First-principles data

r2SCAN with HSE06 band edges run on Al2GeO4F2 (space group Pnma), Ga on Ge's site (remark: further charges may be stable) finished: ZPL of the conduction-band-to-defect transition (initial charge state 0) = 4.15 eV, dFC (electron capture, initial charge state 0) = 1.58 eV, mean phonon energy of the q → q − 1 electron-capture transition with q = 0 = 65 meV, lower limit of the Huang-Rhys parameter for electron capture at q = 0 = 24.3, classical NMP barrier (e⁻ capture, initial charge state 0) = 1.04 eV, PL peak position for radiative electron capture by the 0 charge state = 2.57 eV
r2SCAN+rVV10 with HSE06 band edges run on o'-phosphorus pentoxide (space group Pnma), C on the O site, Wyckoff position 8d at (0.13, 0.0, 0.29) finished: ZPL energy for hole capture by the -1 charge state = 4.46 eV, relaxation energy E_rel (hole capture, initial charge -1) = 0.82 eV, mean phonon energy Eph for capture of a hole by the -1 charge state = 163 meV, crossing-point barrier for nonradiative multiphonon hole capture by the center in charge state -1 = 4.06 eV, emission peak energy for radiative hole capture in charge state -1 = 3.64 eV, emission linewidth at 300 K for hole capture by the -1 charge state = 0.86 eV
r2SCAN with HSE06 band edges run on orthorhombic Hf3O3N2 (space group Cmcm), Hf interstitial (remark: further charges may be stable) finished: ZPL energy for hole capture by the +3 charge state = 2.73 eV, relaxation energy E_rel (hole capture, initial charge +3) = 0.80 eV, mean phonon energy Eph for capture of a hole by the +3 charge state = 59 meV, lower bound to the Huang-Rhys S factor for hole capture at a centre in charge state +3 = 13.7, crossing-point barrier for nonradiative multiphonon hole capture by the center in charge state +3 = 1.16 eV, emission peak energy for radiative hole capture in charge state +3 = 1.93 eV
r2SCAN with HSE06 band edges run on monoclinic Li2ZnSnSe4 (space group Pc), Sb on the Sn site finished: ZPL energy for hole capture by the 0 charge state = 1.32 eV, relaxation energy E_rel (hole capture, initial charge 0) = 0.41 eV, mean phonon energy Eph for capture of a hole by the 0 charge state = 25 meV, lower bound to the Huang-Rhys S factor for hole capture at a centre in charge state 0 = 16.9, crossing-point barrier for nonradiative multiphonon hole capture by the center in charge state 0 = 0.49 eV, emission peak energy for radiative hole capture in charge state 0 = 0.90 eV
r2SCAN+rVV10 with HSE06 band edges run on Cs2GeCl6 (space group Fm-3m), Ge vacancy finished: ZPL of the conduction-band-to-defect transition (initial charge state +1) = 2.53 eV, dFC (electron capture, initial charge state +1) = 1.38 eV, PL peak position for radiative electron capture by the +1 charge state = 1.16 eV, PL band width W(300 K) for electron capture by the +1 state = 0.65 eV
r2SCAN+rVV10 with HSE06 band edges run on cubic Cd4TeSe3 (space group P-43m), Se interstitial finished: ZPL of the conduction-band-to-defect transition (initial charge state +1) = 1.20 eV, dFC (electron capture, initial charge state +1) = 0.25 eV, mean phonon energy of the q → q − 1 electron-capture transition with q = +1 = 21 meV, lower limit of the Huang-Rhys parameter for electron capture at q = +1 = 12.0, classical NMP barrier (e⁻ capture, initial charge state +1) = 0.89 eV, PL peak position for radiative electron capture by the +1 charge state = 0.95 eV
r2SCAN with HSE06 band edges run on bromellite (beryllium oxide), interstitial H atom finished: ZPL energy for hole capture by the -1 charge state = 4.93 eV, relaxation energy E_rel (hole capture, initial charge -1) = 2.25 eV, mean phonon energy Eph for capture of a hole by the -1 charge state = 101 meV, lower bound to the Huang-Rhys S factor for hole capture at a centre in charge state -1 = 22.2, crossing-point barrier for nonradiative multiphonon hole capture by the center in charge state -1 = 0.80 eV, emission peak energy for radiative hole capture in charge state -1 = 2.68 eV
r2SCAN with HSE06 band edges run on δ-strontium metasilicate, N on the O site, Wyck. 2i, x/a = 0.44, y/b = 0.69, z/c = 0.86 finished: ZPL of the conduction-band-to-defect transition (initial charge state 0) = 3.69 eV, dFC (electron capture, initial charge state 0) = 1.38 eV, mean phonon energy of the q → q − 1 electron-capture transition with q = 0 = 81 meV, lower limit of the Huang-Rhys parameter for electron capture at q = 0 = 17.1, PL peak position for radiative electron capture by the 0 charge state = 2.30 eV
r2SCAN with HSE06 band edges run on Ag3PSe4 (space group Pmn21), Sr on Ag's site, site 2a at 0 0.16 0 finished: ZPL energy for hole capture by the -1 charge state = 0.96 eV, relaxation energy E_rel (hole capture, initial charge -1) = 0.37 eV, mean phonon energy Eph for capture of a hole by the -1 charge state = 15 meV, crossing-point barrier for nonradiative multiphonon hole capture by the center in charge state -1 = 0.24 eV, emission peak energy for radiative hole capture in charge state -1 = 0.59 eV, emission linewidth at 300 K for hole capture by the -1 charge state = 0.33 eV
r2SCAN with HSE06 band edges run on pyrochlore Sc2Si2O7 (space group Fd-3m), Zr on Sc's site finished: ZPL energy for hole capture by the 0 charge state = 4.66 eV, relaxation energy E_rel (hole capture, initial charge 0) = 0.75 eV, mean phonon energy Eph for capture of a hole by the 0 charge state = 78 meV, emission peak energy for radiative hole capture in charge state 0 = 3.90 eV
r2SCAN with HSE06 band edges run on ZnBeGe2N4 (space group I-4), Be on Ge's site, site 2b at 0 0 0.5 finished: ZPL of the conduction-band-to-defect transition (initial charge state -1) = 2.18 eV, dFC (electron capture, initial charge state -1) = 0.46 eV, mean phonon energy of the q → q − 1 electron-capture transition with q = -1 = 79 meV, lower limit of the Huang-Rhys parameter for electron capture at q = -1 = 5.8, PL peak position for radiative electron capture by the -1 charge state = 1.73 eV
r2SCAN+rVV10 with HSE06 band edges run on monoclinic Ag2Ga2TeSe3 (space group C2), vacancy on the Te sublattice finished: ZPL of the conduction-band-to-defect transition (initial charge state 0) = 0.73 eV, dFC (electron capture, initial charge state 0) = 0.93 eV
r2SCAN with HSE06 band edges run on rhombohedral KScO2 (space group R-3m), Sc on the K site finished: ZPL energy for hole capture by the +1 charge state = 4.22 eV, relaxation energy E_rel (hole capture, initial charge +1) = 1.52 eV, mean phonon energy Eph for capture of a hole by the +1 charge state = 47 meV, lower bound to the Huang-Rhys S factor for hole capture at a centre in charge state +1 = 32.1, crossing-point barrier for nonradiative multiphonon hole capture by the center in charge state +1 = 1.20 eV, emission peak energy for radiative hole capture in charge state +1 = 2.70 eV
r2SCAN+rVV10 with HSE06 band edges run on monoclinic Sb2S3 (antimony trisulfide) (space group C2/m), Te on the Sb site, Wyck. 4i, x/a = 0.13, y/b = 0, z/c = 0.49 finished: ZPL energy for hole capture by the -1 charge state = 0.85 eV, relaxation energy E_rel (hole capture, initial charge -1) = 0.36 eV, mean phonon energy Eph for capture of a hole by the -1 charge state = 19 meV, lower bound to the Huang-Rhys S factor for hole capture at a centre in charge state -1 = 19.2, crossing-point barrier for nonradiative multiphonon hole capture by the center in charge state -1 = 0.17 eV, emission peak energy for radiative hole capture in charge state -1 = 0.49 eV
r2SCAN with HSE06 band edges run on brannerite-type cadmium metavanadate, Cl on the O site, Wyck. 4i, x/a = 0.33, y/b = 0, z/c = 0.87 (remark: further charges may be stable) finished: ZPL energy for hole capture by the 0 charge state = 2.36 eV, relaxation energy E_rel (hole capture, initial charge 0) = 0.42 eV, mean phonon energy Eph for capture of a hole by the 0 charge state = 90 meV, lower bound to the Huang-Rhys S factor for hole capture at a centre in charge state 0 = 4.6, crossing-point barrier for nonradiative multiphonon hole capture by the center in charge state 0 = 2.27 eV, emission peak energy for radiative hole capture in charge state 0 = 1.94 eV
r2SCAN+rVV10 with HSE06 band edges run on monoclinic Na2CaP2S6·8H2O (space group C2/c), F on the O site, 8f (0.01, 0.04, 0.65) finished: ZPL energy for hole capture by the 0 charge state = 2.62 eV, relaxation energy E_rel (hole capture, initial charge 0) = 1.38 eV, mean phonon energy Eph for capture of a hole by the 0 charge state = 55 meV, lower bound to the Huang-Rhys S factor for hole capture at a centre in charge state 0 = 25.1, crossing-point barrier for nonradiative multiphonon hole capture by the center in charge state 0 = 0.28 eV, emission peak energy for radiative hole capture in charge state 0 = 1.23 eV
r2SCAN+rVV10 with HSE06 band edges run on spinel CdSc2Se4, Se on the Cd site (remark: further charges may be stable) finished: ZPL of the conduction-band-to-defect transition (initial charge state +1) = 1.14 eV, dFC (electron capture, initial charge state +1) = 0.41 eV, mean phonon energy of the q → q − 1 electron-capture transition with q = +1 = 21 meV, lower limit of the Huang-Rhys parameter for electron capture at q = +1 = 19.2, classical NMP barrier (e⁻ capture, initial charge state +1) = 0.32 eV, PL peak position for radiative electron capture by the +1 charge state = 0.73 eV
r2SCAN with HSE06 band edges run on rhombohedral Sr3MgPtO6 (space group R-3c), Li on the Sr site (remark: further charges may be stable) finished: ZPL of the conduction-band-to-defect transition (initial charge state 0) = 3.62 eV, dFC (electron capture, initial charge state 0) = 0.72 eV, mean phonon energy of the q → q − 1 electron-capture transition with q = 0 = 67 meV, lower limit of the Huang-Rhys parameter for electron capture at q = 0 = 10.7, classical NMP barrier (e⁻ capture, initial charge state 0) = 2.92 eV, PL peak position for radiative electron capture by the 0 charge state = 2.90 eV
r2SCAN with HSE06 band edges run on orthorhombic NaRhZrO4 (space group Imma), O interstitial finished: ZPL of the conduction-band-to-defect transition (initial charge state 0) = 1.67 eV, classical NMP barrier (e⁻ capture, initial charge state 0) = 0.00 eV
r2SCAN with HSE06 band edges run on MgP2O6 (space group C2/c), O vacancy, site 8f at 0.03 0.38 0.4 (remark: further charges may be stable) finished: ZPL of the conduction-band-to-defect transition (initial charge state +1) = 5.71 eV, dFC (electron capture, initial charge state +1) = 2.01 eV, mean phonon energy of the q → q − 1 electron-capture transition with q = +1 = 89 meV, lower limit of the Huang-Rhys parameter for electron capture at q = +1 = 22.6, classical NMP barrier (e⁻ capture, initial charge state +1) = 1.69 eV, PL peak position for radiative electron capture by the +1 charge state = 3.69 eV
r2SCAN with HSE06 band edges run on cubic Zn4B6O13 (space group I-43m), Be on the B site (remark: further charges may be stable) finished: ZPL of the conduction-band-to-defect transition (initial charge state 0) = 3.74 eV, dFC (electron capture, initial charge state 0) = 1.01 eV, mean phonon energy of the q → q − 1 electron-capture transition with q = 0 = 105 meV, lower limit of the Huang-Rhys parameter for electron capture at q = 0 = 9.6, classical NMP barrier (e⁻ capture, initial charge state 0) = 1.85 eV, PL peak position for radiative electron capture by the 0 charge state = 2.73 eV
HSE run on wurtzite GaN (space group P63mc), Fe on Ga's site finished: ZPL energy for hole capture by the -1 charge state = 2.72 eV, relaxation energy E_rel (hole capture, initial charge -1) = 0.52 eV, mean phonon energy Eph for capture of a hole by the -1 charge state = 77 meV, lower bound to the Huang-Rhys S factor for hole capture at a centre in charge state -1 = 6.8, crossing-point barrier for nonradiative multiphonon hole capture by the center in charge state -1 = 2.31 eV, emission peak energy for radiative hole capture in charge state -1 = 2.20 eV
r2SCAN+rVV10 with HSE06 band edges run on 4H-tin disulfide (space group P63mc), P on the S site, 2a position with (x, y, z) = (0, 0, 0.12) (remark: further charges may be stable) finished: ZPL energy for hole capture by the -1 charge state = 1.20 eV, relaxation energy E_rel (hole capture, initial charge -1) = 0.39 eV, mean phonon energy Eph for capture of a hole by the -1 charge state = 23 meV, lower bound to the Huang-Rhys S factor for hole capture at a centre in charge state -1 = 17.1, crossing-point barrier for nonradiative multiphonon hole capture by the center in charge state -1 = 0.43 eV, emission peak energy for radiative hole capture in charge state -1 = 0.81 eV
r2SCAN+rVV10 with HSE06 band edges run on trigonal Ge3TeSe2 (space group P3m1), F on the Se site, 1c site (2/3, 1/3, 0.12) (remark: further charges may be stable) finished: ZPL energy for hole capture by the -1 charge state = 0.45 eV, relaxation energy E_rel (hole capture, initial charge -1) = 0.26 eV, mean phonon energy Eph for capture of a hole by the -1 charge state = 13 meV, lower bound to the Huang-Rhys S factor for hole capture at a centre in charge state -1 = 19.6, crossing-point barrier for nonradiative multiphonon hole capture by the center in charge state -1 = 0.03 eV
r2SCAN with HSE06 band edges run on tetragonal Li5La5Si4N12 (space group P-4b2), C on the N site, 4g site at (0.21, 0.71, 0) finished: ZPL of the conduction-band-to-defect transition (initial charge state 0) = 2.01 eV, dFC (electron capture, initial charge state 0) = 0.53 eV, mean phonon energy of the q → q − 1 electron-capture transition with q = 0 = 78 meV, lower limit of the Huang-Rhys parameter for electron capture at q = 0 = 6.8, PL peak position for radiative electron capture by the 0 charge state = 1.48 eV
r2SCAN with HSE06 band edges run on anhydrite (CaSO4) (space group Cmcm), interstitial O finished: ZPL energy for hole capture by the -2 charge state = 4.51 eV, relaxation energy E_rel (hole capture, initial charge -2) = 2.04 eV, mean phonon energy Eph for capture of a hole by the -2 charge state = 39 meV, crossing-point barrier for nonradiative multiphonon hole capture by the center in charge state -2 = 0.75 eV, emission peak energy for radiative hole capture in charge state -2 = 2.47 eV, emission linewidth at 300 K for hole capture by the -2 charge state = 0.83 eV
r2SCAN with HSE06 band edges run on triclinic Lu4Zr3O12 (space group P1), vacancy on the O sublattice, 1a position with (x, y, z) = (0.57, 0.12, 0.46) (remark: further charges may be stable) finished: ZPL energy for hole capture by the +1 charge state = 3.77 eV, mean phonon energy Eph for capture of a hole by the +1 charge state = 49 meV, emission peak energy for radiative hole capture in charge state +1 = 2.49 eV
r2SCAN with HSE06 band edges run on trigonal TlPt2Se3 (space group P-3m1), P on the Se site finished: ZPL of the conduction-band-to-defect transition (initial charge state 0) = 0.60 eV, dFC (electron capture, initial charge state 0) = 0.17 eV, mean phonon energy of the q → q − 1 electron-capture transition with q = 0 = 29 meV, lower limit of the Huang-Rhys parameter for electron capture at q = 0 = 5.9, classical NMP barrier (e⁻ capture, initial charge state 0) = 0.27 eV, PL peak position for radiative electron capture by the 0 charge state = 0.43 eV
r2SCAN with HSE06 band edges run on hexagonal La3CuGeS7 (space group P63), vacancy on the S sublattice, Wyckoff site 6c, atomic coordinates 0.11, 0.59, 0.73 (remark: further charges may be stable) finished: ZPL of the conduction-band-to-defect transition (initial charge state +2) = 1.67 eV, dFC (electron capture, initial charge state +2) = 1.13 eV, mean phonon energy of the q → q − 1 electron-capture transition with q = +2 = 14 meV, lower limit of the Huang-Rhys parameter for electron capture at q = +2 = 79.8, classical NMP barrier (e⁻ capture, initial charge state +2) = 0.06 eV
r2SCAN+rVV10 with HSE06 band edges run on AgBi2Se3Cl (space group P21/m), V on Bi's site, site 2e at 0.53 0.25 0.34 finished: ZPL of the conduction-band-to-defect transition (initial charge state +1) = 0.62 eV, dFC (electron capture, initial charge state +1) = 0.43 eV, mean phonon energy of the q → q − 1 electron-capture transition with q = +1 = 23 meV, lower limit of the Huang-Rhys parameter for electron capture at q = +1 = 18.8, classical NMP barrier (e⁻ capture, initial charge state +1) = 0.02 eV
r2SCAN with HSE06 band edges run on perovskite bismuth indate (space group Pna21), Bi on the In site (remark: further charges may be stable) finished: ZPL of the conduction-band-to-defect transition (initial charge state +2) = 2.71 eV, dFC (electron capture, initial charge state +2) = 1.03 eV, mean phonon energy of the q → q − 1 electron-capture transition with q = +2 = 66 meV, lower limit of the Huang-Rhys parameter for electron capture at q = +2 = 15.6, PL peak position for radiative electron capture by the +2 charge state = 1.69 eV
r2SCAN+rVV10 with HSE06 band edges run on monoclinic BiInS3 (space group P21/m), S on the In site finished: ZPL energy for hole capture by the -1 charge state = 1.05 eV, relaxation energy E_rel (hole capture, initial charge -1) = 0.51 eV, mean phonon energy Eph for capture of a hole by the -1 charge state = 15 meV, lower bound to the Huang-Rhys S factor for hole capture at a centre in charge state -1 = 33.5, crossing-point barrier for nonradiative multiphonon hole capture by the center in charge state -1 = 0.14 eV, emission peak energy for radiative hole capture in charge state -1 = 0.54 eV